DFT-r2SCAN gives Na3VO2S2 (space group Pbca) a V–O nearest-neighbor distance of 1.67 angstrom, a V–S nearest-neighbor distance of 2.19 angstrom and a Na–O nearest-neighbor distance of 2.24 angstrom.

DFT-r2SCAN predicts that Ca3Pd6PtB2 (space group R-3m) has a Pd–B nearest-neighbor distance of 2.14 angstrom, a Pd–Pt nearest-neighbor distance of 2.81 angstrom, a Ca–Pd nearest-neighbor distance of 3.11 angstrom and a Ca–Pt nearest-neighbor distance of 3.21 angstrom.

r2SCAN+U predicts that ErCrO3 (erbium chromite) (space group Pnma) has a Cr–O nearest-neighbor distance of 1.98 angstrom and an Er–O nearest-neighbor distance of 2.20 angstrom.

DFT-r2SCAN gives TiHg2Cd (space group P4/mmm) a Hg–Cd nearest-neighbor distance of 3.02 angstrom and a Ti–Hg nearest-neighbor distance of 3.02 angstrom.

DFT-r2SCAN gives Mg2Ru7O18 (space group P-1) a Ru–O nearest-neighbor distance of 1.81 angstrom and a Mg–O nearest-neighbor distance of 2.02 angstrom.

DFT-r2SCAN gives SrNiCuSi (space group P63mc) a Ni–Si nearest-neighbor distance of 2.35 angstrom, a Cu–Si nearest-neighbor distance of 2.40 angstrom and a Sr–Ni nearest-neighbor distance of 2.99 angstrom.

DFT-r2SCAN gives YScAgAl (space group F-43m) a Sc–Ag nearest-neighbor distance of 3.06 angstrom and an Y–Al nearest-neighbor distance of 3.06 angstrom.

r2SCAN+rVV10 predicts that C10H10N12NiO2 (space group P21/c) has an O–H nearest-neighbor distance of 0.98 angstrom, a C–H nearest-neighbor distance of 1.08 angstrom, a minimum N–N interatomic distance of 1.31 angstrom, a C–N nearest-neighbor distance of 1.33 angstrom and a Ni–O nearest-neighbor distance of 2.06 angstrom.

r2SCAN+rVV10 gives Na2BaCeBr8 (space group P2/m) a Ce–Br nearest-neighbor distance of 2.78 angstrom, a Na–Br nearest-neighbor distance of 2.85 angstrom and a Ba–Br nearest-neighbor distance of 3.07 angstrom.

r2SCAN+rVV10 predicts that Y3Bi2Sb (space group P-3m1) has an Y–Sb nearest-neighbor distance of 3.10 angstrom and an Y–Bi nearest-neighbor distance of 3.14 angstrom.

r2SCAN+rVV10 predicts that TlAg2ICl2 (space group P21/m) has an Ag–Cl nearest-neighbor distance of 2.59 angstrom, an Ag–I nearest-neighbor distance of 2.86 angstrom and a Tl–Cl nearest-neighbor distance of 2.99 angstrom.

DFT-r2SCAN predicts that ScRh3Zn2 (space group P-3m1) has a Rh–Zn nearest-neighbor distance of 2.56 angstrom and a Sc–Rh nearest-neighbor distance of 2.66 angstrom.